DFT results

CsS₂SnTe in P1, No. 1 | optB88-vdW | unit-cell volume (10 atoms): 364.9 Å³ | volume per atom: 36.49 Å³
O₆SnTi₂ in C2, No. 5 | PET-OMat-S (machine-learned potential) | unit-cell volume (18 atoms): 360.0 Å³
Sr2ZnWO6 in P21/c | r2SCAN | unit-cell volume: 250.2 Å³ | number of atoms in the cell: 20
BrCl₆CuFr₂ in I4/mmm, No. 139 | r2SCAN+rVV10 | unit-cell volume (20 atoms): 600.4 Å³
Cu₈MgMn₇O₁₆ in P1̄, No. 2 | r2SCAN+U | unit-cell volume (Z = 1): 366.1 Å³
AlGa₂InO₆ in Cm, No. 8 | r2SCAN | unit-cell volume (20 atoms): 223.3 Å³
Fe₅O₁₂V₃ in R3, No. 146 | r2SCAN+U | unit-cell volume (hexagonal axes): 608.4 Å³ | number of formula units Z: 3
AlPd₂Y in P6₃/mmc, No. 194 | PBEsol | unit-cell volume: 146.1 Å³ | number of formula units Z: 2
F₄KLa in P4/mmm, No. 123 | PET-MAD-S 1.6 (machine-learned potential) | unit-cell volume: 102.3 Å³ | number of formula units Z: 1 | volume per atom: 17.05 Å³
bismuth manganite (BiMnO₃) in Pnma, No. 62 | PBEsol | unit-cell volume (20 atoms): 233.7 Å³
BaLi₄Sb₂ in R3̄m, No. 166 | r2SCAN | unit-cell volume (hexagonal axes): 522.1 Å³ | number of formula units Z: 3
As₃Ga₄Sb in P3m1, No. 156 | PET-MAD-S 1.6 (machine-learned potential) | unit-cell volume: 194.6 Å³ | number of formula units Z: 1 | volume per atom: 24.32 Å³
Bi24PtSb7S48 in P1 | r2SCAN+rVV10 | unit-cell volume (Z = 1): 2085 Å³
3R-tungsten disulphide in R3m, No. 160 | PBE+D3(BJ) | unit-cell volume (hexagonal axes): 156.5 Å³ | number of formula units Z: 3
LiO₄Ti₂ spinel | PBE | unit-cell volume (56 atoms): 602.5 Å³
Li₄₈MoNO₂₂ in Pm, No. 6 | r2SCAN | unit-cell volume (Z = 1): 585.4 Å³
Hg₄SSe₃ in Cm, No. 8 | PBEsol | unit-cell volume: 447.3 Å³ | number of atoms in the cell: 16
O₆RbRu₃ in P1̄, No. 2 | r2SCAN+rVV10 | unit-cell volume (Z = 2): 299.0 Å³
B₄NbV in Immm, No. 71 | r2SCAN | unit-cell volume (Z = 2): 103.3 Å³
CuGa₂Si₂ in Cmcm, No. 63 | r2SCAN | unit-cell volume: 2850 Å³ | number of atoms in the cell: 160
Ba3Cd2Sb4 in C2/m | r2SCAN+rVV10 | unit-cell volume (18 atoms): 625.9 Å³
Gd6WO12 in R-3 | PBE+U | unit-cell volume (hexagonal axes, 57 atoms): 828.8 Å³
B₂BeMnO₆ in R3̄, No. 148 | r2SCAN+U | unit-cell volume (hexagonal axes, 30 atoms): 229.8 Å³
AuCa₃Ir₂ in P4/mmm, No. 123 | PBEsol | unit-cell volume (6 atoms): 120.0 Å³ | volume per atom: 20.00 Å³
PdPtSi₂ in Pmn2₁, No. 31 | PBEsol | unit-cell volume (8 atoms): 117.7 Å³ | volume per atom: 14.72 Å³
GeTiO4 in F-43m | PBE | unit-cell volume: 555.3 Å³ | number of atoms in the cell: 24
NbSiTa₂ in Ama2, No. 40 | AM05 | unit-cell volume (Z = 4): 259.2 Å³ | volume per atom: 16.20 Å³
titanium diselenide (TiSe₂) in P4₂/nmc, No. 137 | PET-OMAD-S (machine-learned potential) | unit-cell volume: 123.3 Å³ | number of formula units Z: 2
V2FePt3 in Cmmm | PBEsol (remark: not the ground state) | unit-cell volume (12 atoms): 162.4 Å³
Pt2Hg3Se2Te3 in C2/m | r2SCAN | unit-cell volume: 488.0 Å³ | number of formula units Z: 2
Au₃Mg₂Pd₃ in Pmmm, No. 47 | r2SCAN | unit-cell volume: 128.6 Å³ | number of atoms in the cell: 8
ClIK₂ in P4/mmm, No. 123 | PBEsol | unit-cell volume (4 atoms): 150.7 Å³ | volume per atom: 37.67 Å³